Calculated properties

| Compound | Space group | System | Method | Remark | Result |
|---|---|---|---|---|---|
| AsPSnZn | I212121 | - | r2SCAN | - | electric field gradient Vzz at As -16.8 ×10²¹ V/m²; (Vxx − Vyy)/Vzz at the As site 0.59; As NQCC (absolute value) 126 MHz; highest NQR transition frequency for As 66.6 MHz; electric field gradient Vzz at P -6.50 ×10²¹ V/m²; (Vxx − Vyy)/Vzz at the P site 0.65 |
| CsMgH3 | R-3m | Zn on Mg's site, site 3b at 0 0 0.5 | r2SCAN with HSE06 band edges | - | trap level Et − Ev (2+/0) 1.76 eV; trap depth Ec − Et (2+/0) 1.91 eV |
| C6H10N18O4 | P21/c | - | r2SCAN+rVV10 | - | formation energy from the elements 0.07 eV per atom |
| Co3Ga2 | P4/mmm | - | r2SCAN | the magnetic order is undecided | net spin moment 0.49 μB per atom |
| Pt3Ga/ZnO (000-1) contact | - | - | r2SCAN | - | interfacial energy γ 1.40 J/m2 |
| BeF2 (10-10) on a ZnV2O6 (001) substrate, coincidence cell 2 | - | - | r2SCAN+rVV10 | - | work of separation per unit area 1.12 J/m2; minimum interfacial distance 1.60 angstrom; interface dipole 1.74 eV |
| GeIr4La2P3 | P-4m2 | - | r2SCAN | - | 400–700 nm absorption cross section per volume of a sphere in water in the small-particle limit 14 μm²/μm³; 700–1350 nm absorption cross section per volume of a sphere in water in the small-particle limit 6.3 μm²/μm³ |
| Hf2Na2SnTe6 | C2/m | - | r2SCAN+rVV10 | - | 5d orbital population per Hf atom (occupied states) 2.7; 5s orbital population per Sn atom (occupied states) 1.9; DOS-weighted average of E − E_VBM over occupied Sn 5s states -5.64 eV; 5p orbital population per Sn atom (occupied states) 1.9; 5s orbital population per Te atom (occupied states) 1.8; DOS-weighted average of E − E_VBM over occupied Te 5s states -10.99 eV |
| Pt4S2Se5Te | P3m1 | (0001) in-plane biaxial strain of +1% | rVV10 | - | wavenumber of the lowest-lying optical phonon at the Brillouin zone centre (negative if imaginary) 23.71 1/cm |
| fergusonite HoO4Ta | C2/c | point defect V_O, 8f site at (0.24, 0.47, 0.21), most favorable growth conditions for the defect | r2SCAN with HSE06 band edges | - | formation energy (EF = Eg/2) 0.13 eV |
| Zr3Zn3C | Fd-3m | - | r2SCAN | - | L* 76; CIE a* -1; CIELAB yellow-blue coordinate b* 8; C* (CIELAB color) 8 |
| brownmillerite GaO5ScSr2 | - | point defect Zr_Sc, at the allowed chemical potentials that minimize its formation energy | r2SCAN with HSE06 band edges | further charges may be stable | formation energy (EF = Eg/2) -0.63 eV |